DFT results

crystal & space group & system & theory & result \\
\hline
YScZn2Sn2 (10-14) & P6_3/mmc, #194 & terminated by Zn over Sn & r2SCAN & outer atoms move out from slab middle (Zn) -0.43 Å \\
ScGaO3 (100) & C2/c, #15 & terminated by Ga over O & r2SCAN & outer atoms move out from slab middle (Ga) -0.78 Å \\